Computed values

Compound, Space group, Theory, Result
Sc2InS, P6_3/mmc, r2SCAN+rVV10, elongation of the equilibrium crystal shape 1.45; degree of flatness of the equilibrium particle shape 1; surface area fraction of the dominant form on the equilibrium crystal shape 45 %; mean surface energy of the equilibrium morphology 1.23 J/m^2; formation energy E_f of 5 nm NPs -1.144 eV atom⁻¹; equilibrium morphology sphericity 0.93
MgCo, Fd-3m, r²SCAN, elongation of the equilibrium crystal shape 1; degree of flatness of the equilibrium particle shape 1; mean surface energy of the equilibrium morphology 1.224 J/m^2; formation energy E_f of 5 nm NPs 0.193 eV atom⁻¹; equilibrium morphology sphericity 0.92
ScHf2N3, P-3m1, r²SCAN, elongation of the equilibrium crystal shape 1; degree of flatness of the equilibrium particle shape 1.01; surface area fraction of the dominant form on the equilibrium crystal shape 98 %; mean surface energy of the equilibrium morphology 1.651 J/m^2; formation energy E_f of 5 nm NPs -1.859 eV atom⁻¹; equilibrium morphology sphericity 0.81
G-phase Ti6Co7Al16, -, r²SCAN, elongation of the equilibrium crystal shape 1; degree of flatness of the equilibrium particle shape 1; mean surface energy of the equilibrium morphology 2.062 J/m^2; formation energy E_f of 5 nm NPs -0.272 eV atom⁻¹; equilibrium morphology sphericity 0.98
YScIn, P6_3/mmc, r2SCAN+rVV10, elongation of the equilibrium crystal shape 1; degree of flatness of the equilibrium particle shape 1.02; surface area fraction of the dominant form on the equilibrium crystal shape 42 %; mean surface energy of the equilibrium morphology 1.27 J/m^2; formation energy E_f of 5 nm NPs -0.234 eV atom⁻¹; equilibrium morphology sphericity 0.95
Zn2SnSiP4, I-4, r2SCAN+rVV10, elongation of the equilibrium crystal shape 1.07; degree of flatness of the equilibrium particle shape 1; surface area fraction of the dominant form on the equilibrium crystal shape 34 %; mean surface energy of the equilibrium morphology 1.09 J/m^2; formation energy E_f of 5 nm NPs -0.149 eV atom⁻¹; equilibrium morphology sphericity 0.96
Ti2ZnAl3, Cmmm, r²SCAN, elongation of the equilibrium crystal shape 1.08; degree of flatness of the equilibrium particle shape 1.01; mean surface energy of the equilibrium morphology 1.785 J/m^2; formation energy E_f of 5 nm NPs -0.209 eV atom⁻¹; equilibrium morphology sphericity 0.93
calcium diantimonide, C2/m, r2SCAN+rVV10, elongation of the equilibrium crystal shape 1.27; degree of flatness of the equilibrium particle shape 1.168; surface area fraction of the dominant form on the equilibrium crystal shape 32 %; mean surface energy of the equilibrium morphology 0.46 J/m^2; formation energy E_f of 5 nm NPs -0.512 eV atom⁻¹; equilibrium morphology sphericity 0.90